Computed values

When LaZn3Pt2 (#191) is calculated with DFT (PBEsol), the unit cell volume is 106.2 Å³ and the number of formula units Z is 1. When BaAg3Sn (#107) is calculated with r2SCAN meta-GGA, the unit cell volume (Z = 2) is 261.4 Å³. When CaIn2Te4 (#82) is calculated with r²SCAN+rVV10, the unit cell volume is 507.6 Å³ and the number of formula units Z is 2. When 1T-TaS2 (#164) is calculated with optB88-vdW, the unit cell volume (3 atoms) is 58.29 Å³ and the volume per atom is 19.43 Å³. We ran MACE-MPA-0 (machine-learned potential) on In2Cu2Hf2Se5S (#6) and found that its unit cell volume is 294.0 Å³, its number of atoms in the cell is 12 and its volume per atom is 24.50 Å³. We ran PET-MAD-S 1.6+D3(BJ) (machine-learned potential) on Ga3PAsSb (#156) and found that its unit cell volume (6 atoms) is 140.9 Å³. We ran DFT (PBE) on Sc2Ni4Al3C3 (#63) and found that its unit cell volume is 583.7 Å³ and its number of atoms in the cell is 48. We ran HSE06+D3 on CsCl-type TlI and found that its unit cell volume is 70.90 Å³ and its number of atoms in the cell is 2. When As2GaN3 (#156) is calculated with DFT (PBEsol), the unit cell volume (Z = 2) is 187.7 Å³. When ordered SnAs0.8P0.2 (#139) is calculated with MACE-MPA-0 (machine-learned potential), the unit cell volume is 468.7 Å³ and the number of atoms in the cell is 20. We ran HSE06 hybrid DFT on Ge4S7O (#1) and found that its unit cell volume is 283.7 Å³ and its number of atoms in the cell is 12. When Ba2Mg2Te3Se (#6) is calculated with DFT-LDA, the unit cell volume is 245.4 Å³ and the number of formula units Z is 1. When LaAl3O6 (#15) is calculated with MACE-MPA-0 (machine-learned potential), the unit cell volume is 536.7 Å³, the number of formula units Z is 4 and the volume per atom is 13.42 Å³. When V2Pd3Pt3 (Fmmm) is calculated with r2SCAN meta-GGA, the unit cell volume is 469.1 Å³ and the number of formula units Z is 4. When Mg3ZnO4 (#123) is calculated with r2SCAN meta-GGA, the unit cell volume is 75.06 Å³, the number of formula units Z is 1 and the volume per atom is 9.382 Å³. We ran DFT (PBEsol) on RuCo (#51) and found that its unit cell volume (4 atoms) is 46.86 Å³. When CaMg2Zn9 (#12) is calculated with DFT (PBEsol) (remark: doubtful: it relaxed to a cell whose proportions differ from the given one's by over 8%), the unit cell volume (Z = 2) is 389.6 Å³. We ran DFT (PBEsol) on Au3In2 (#164) and found that its unit cell volume (Z = 1) is 103.9 Å³. We ran r²SCAN+U on Na2Mn3I8 (R-3m) and found that its unit cell volume (hexagonal axes, 39 atoms) is 1426 Å³. When L12 ScRh3 is calculated with MACE-MPA-0 (a learned potential that was trained on PBE), at its own relaxed structure and not DFT's, the unit cell volume (4 atoms) is 61.12 Å³ and the volume per atom is 15.28 Å³. We ran r2SCAN meta-GGA on La3Th3PaO13 (R3m) and found that its unit cell volume (hexagonal axes) is 900.6 Å³ and its number of atoms in the cell is 60. We ran PET-OMat-S (machine-learned potential) on IrIn2 (I4/mcm) and found that its unit cell volume (12 atoms) is 250.9 Å³. We ran DFT (PBE) on Sc4Hf3O12 (#2) and found that its unit cell volume (19 atoms) is 225.5 Å³. We ran r2SCAN meta-GGA on Ni4Al5S (#139) and found that its unit cell volume (40 atoms) is 549.2 Å³ and its volume per atom is 13.73 Å³. We ran r2SCAN meta-GGA on NaC (#187) and found that its unit cell volume (2 atoms) is 26.22 Å³. When GdRuZnB6 (Pbam) is calculated with r2SCAN meta-GGA, the unit cell volume (36 atoms) is 354.6 Å³. We ran r2SCAN meta-GGA on Gd2Ni8AlGe (Immm) and found that its unit cell volume is 333.5 Å³ and its number of atoms in the cell is 24. When MoNi3 (#194) is calculated with PET-OMat-S (machine-learned potential), the unit cell volume is 94.65 Å³ and the number of formula units Z is 2. We ran r2SCAN meta-GGA on TiAl3Cu12 (#42) and found that its unit cell volume is 780.1 Å³ and its number of atoms in the cell is 64. We ran r2SCAN meta-GGA on MgTiNi4 (F-43m) and found that its unit cell volume (24 atoms) is 296.9 Å³. When MoTaCSi (#160) is calculated with DFT (PBEsol), the unit cell volume (hexagonal axes) is 160.0 Å³, the number of atoms in the cell is 12 and the volume per atom is 13.33 Å³. We ran DFT (PBEsol) on KNaCa2F2Br4 (#38) and found that its unit cell volume (20 atoms) is 534.4 Å³.